InMo4C2As (P-6m2) was studied in GGA-PBEsol, where its intrinsic resistivity at 300 K equals 48.4 μΩ-cm. AmRbGeS4 (P2_1) was studied in r2SCAN+rVV10, where its E_hull equals 0.0 meV atom⁻¹, its cohesive energy per atom equals 4.16 eV/atom, its density equals 4.72 g/cc and its heat of formation with spin-orbit effects included equals -1.344 eV/atom. Within r2SCAN+rVV10, cupric thiocyanate (P-1) is found to have an EFG Vzz (Cu) of -7.77 ×10²¹ V/m², a copper electric field gradient (EFG) asymmetry parameter of 0.72, a magnitude of e²qQ/h at the Cu site of 41.3 MHz, a maximum copper nuclear quadrupole resonance (NQR) frequency of 22.4 MHz, an EFG Vzz (C) of -3.09 ×10²¹ V/m² and a carbon electric field gradient (EFG) asymmetry parameter of 0.00. Within r2SCAN+U, MoNb2Ba3O9 (P-3m1) (absolute temperature 600 K) (remark: metallic, and in good metals electrons carry most of the heat; the lattice part leaves out scattering by electrons, so may be too high) is found to have a lattice contribution to the thermal conductivity of 4.1 W m⁻¹ K⁻¹, an isotopically pure κph of 4.1 W m⁻¹ K⁻¹, a lattice thermal conductivity at a crystallite size of 100 nm of 3.3 W m⁻¹ K⁻¹, a lattice thermal diffusivity of 1.5 mm²/s, a constant-volume volumetric heat capacity ρc_v of 2.82 MJ/(m³ K) and a heat-capacity-weighted anharmonic phonon linewidth as a percentage of frequency of 3.7. an Y2Ti2O7(110)/cubic CdS(110) stack was studied in r2SCAN+rVV10, where its separation work equals 0.497 J m⁻², its shortest distance across the interface equals 2.19 Å and its interfacial dipole equals -0.793 eV. orthorhombic calcium titanium oxide (Pnma) was studied in GW (G0W0@r2SCAN), where its calculated minimum direct energy gap equals 4.24 eV, its quasiparticle renormalization factor Z at the VBM equals 0.74 and its quasiparticle residue at the bottom of the conduction band equals 0.74. In experiments on CaTiO3 (Pnma), the smallest direct gap is 3.5 eV (orthorhombic perovskite, Gamma-Gamma, approximate). Within r²SCAN, Co2Tb3Ge4 (C2/m) is found to have a μ_net without 4f moments of 0.00 μB per formula unit. amorphous Si58Al15B14Sr13 oxynitride with 58% N was studied in r2SCAN+rVV10 (remark: a learned potential made the glass), where its cv (harmonic, 100 K) equals 0.209 J/(g K), its cv (harmonic, 150 K) equals 0.342 J/(g K), its cv (harmonic, 200 K) equals 0.461 J/(g K), its cv (harmonic, 250 K) equals 0.563 J/(g K), its cv (harmonic, 300 K) equals 0.649 J/(g K) and its cv (harmonic, 400 K) equals 0.777 J/(g K). Within r²SCAN, CuIr4Fe3 (P4/mmm) (remark: not the ground state) is found to have a near-Fermi-level density of states (DOS, window half-width ≈ 0.4 eV) of 1.030 states/eV per atom, a spin polarization near EF of 10.40 % and a largest atomic spin magnetic moment of 3.111 μ_B. Within r2SCAN with HSE06 band edges, Fe on Zr's site in ZrOS (P213) is found to have a full width at half maximum of the emission band at 300 K for hole capture at charge -2 of 0.39 eV. Within r2SCAN+U+rVV10, MnVBr4 (P2/m) is found to have a net spin moment of 0.00 μB/atom. Al(C4O4)(OH)·3H2O (P-1) was studied in r2SCAN+rVV10, where its energy separation between the two highest valence bands equals 0.07 eV. Within r2SCAN+rVV10, a BP(110)/BeSe(110) stack is found to have a separation work of 0.593 J m⁻², a shortest distance across the interface of 1.97 Å and an interfacial dipole of 0.525 eV. bixbyite-type In2O3(110) covered by Ni(111) was studied in r2SCAN+rVV10 (remark: this method failed a lab check: a work of adhesion's change between two substrates), where its ideal work of separation (W_sep) equals 1.99 J m⁻², its W_adh (upper limit 2 × metal surface energy) equals 1.99 J m⁻² and its Young contact angle θY equals 101 °. Within r2SCAN+rVV10, the (130) surface of SrCaMgSbP (Cmc21) (ending in Ca over Mg) is found to have a mean in-plane tensile surface stress of 0.4 N/m. Na2RbFrOBr2 (I4mm) was studied in HSE06, where its calculated E_gap equals 2.52 eV.